Simulation summary

Formula; Space group; Method; Result
RbHoBr₄; C2/c; r²SCAN+rVV10; "nearest neighbours (Ho–Br) 2.69 Å; nearest neighbours (Rb–Br) 3.35 Å"
Ag₃AuIn₃O₈; P1̄; r²SCAN; "nearest neighbours (Au–O) 2.02 Å; nearest neighbours (Ag–O) 2.04 Å; nearest neighbours (In–O) 2.13 Å"
Ca₂Pd₃Sn₅; Cmc2₁; r²SCAN; "nearest neighbours (Pd–Sn) 2.66 Å; nearest neighbours (Ca–Pd) 2.93 Å; nearest neighbours (Ca–Sn) 3.20 Å"
BaSr₂Au; Cmcm; r²SCAN+rVV10; "nearest neighbours (Sr–Au) 3.26 Å; nearest neighbours (Ba–Au) 3.27 Å"
Li4ZnH6; Cc; r²SCAN; "nearest neighbours (Zn–H) 1.61 Å; nearest neighbours (Li–H) 1.87 Å"
NbV2W3Mo6; Cmmm; r²SCAN; "nearest neighbours (V–Mo) 2.68 Å; nearest neighbours (Nb–Mo) 2.71 Å; nearest neighbours (W–Mo) 2.72 Å; nearest neighbours (W–W) 2.73 Å"
Ba₇Ga₄As₉; Pmmn; r²SCAN+rVV10; "nearest neighbours (Ga–As) 2.42 Å; nearest neighbours (Ba–As) 3.08 Å"
Cu₂MgSnSe₄ (copper magnesium tin selenide); P4̄2m; r²SCAN; "nearest neighbours (Cu–Se) 2.42 Å; nearest neighbours (Mg–Se) 2.57 Å; nearest neighbours (Sn–Se) 2.59 Å"
BaLaF₅; P4/mmm; r²SCAN; "nearest neighbours (La–F) 2.42 Å; nearest neighbours (Ba–F) 2.83 Å; nearest neighbours (F–F) 2.83 Å"
C₁₅H₁₀BrFO₂S; P1̄; r²SCAN+rVV10; "nearest neighbours (C–H) 1.08 Å; nearest neighbours (C–F) 1.35 Å; nearest neighbours (C–O) 1.36 Å; nearest neighbours (C–C) 1.37 Å; nearest neighbours (O–S) 1.50 Å; nearest neighbours (C–Br) 1.90 Å"
La₆Si₂ON; Fm3̄m; r²SCAN; "nearest neighbours (La–N) 2.48 Å; nearest neighbours (La–O) 2.51 Å; nearest neighbours (La–Si) 3.52 Å"
La₂NiAlO₆; C2/m; r²SCAN+U; "nearest neighbours (Al–O) 1.86 Å; nearest neighbours (Ni–O) 1.90 Å; nearest neighbours (La–O) 2.41 Å"
TlCd₂SbO₆; R3; r²SCAN; "nearest neighbours (Sb–O) 1.98 Å; nearest neighbours (Tl–O) 2.20 Å; nearest neighbours (Cd–O) 2.21 Å"
Mg15V; P-6m2; r²SCAN; "nearest neighbours (Mg–V) 3.06 Å; nearest neighbours (Mg–Mg) 3.09 Å"
Ni₅Pd₂; Ibam; r²SCAN; "nearest neighbours (Ni–Ni) 2.35 Å; nearest neighbours (Ni–Pd) 2.53 Å"
MgPt6Sb; P4/mmm; r²SCAN; "nearest neighbours (Mg–Pt) 2.78 Å; nearest neighbours (Pt–Pt) 2.78 Å; nearest neighbours (Pt–Sb) 2.81 Å"
Ti6Fe5Rh; Cmmm; r²SCAN; "nearest neighbours (Ti–Fe) 2.55 Å; nearest neighbours (Ti–Rh) 2.62 Å"
ZrAuB; Cmcm; r²SCAN; "nearest neighbours (B–B) 1.81 Å; nearest neighbours (Zr–B) 2.50 Å; nearest neighbours (Au–B) 2.55 Å"
CmPSe₄; P1̄; r²SCAN+rVV10; "nearest neighbours (P–Se) 2.16 Å; nearest neighbours (Cm–Se) 2.90 Å"
Ca₂Pd₆As; C2/m; r²SCAN; "nearest neighbours (Pd–As) 2.43 Å; nearest neighbours (Ca–Pd) 2.95 Å"
Sc₃PtSi₃; C2/m; r²SCAN; "nearest neighbours (Si–Si) 2.38 Å; nearest neighbours (Pt–Si) 2.40 Å; nearest neighbours (Sc–Si) 2.78 Å"
Sr4Pd3Pt; Pmm2; r²SCAN; "nearest neighbours (Pd–Pd) 2.76 Å; nearest neighbours (Pd–Pt) 2.78 Å; nearest neighbours (Sr–Pt) 3.16 Å; nearest neighbours (Sr–Pd) 3.17 Å"
Rh₂HfGe; I4/mmm; r²SCAN; "nearest neighbours (Rh–Ge) 2.75 Å; nearest neighbours (Rh–Hf) 2.75 Å"
Pu2IBr3; C2/m; r²SCAN+rVV10; "nearest neighbours (Pu–Br) 2.94 Å; nearest neighbours (Pu–I) 3.12 Å"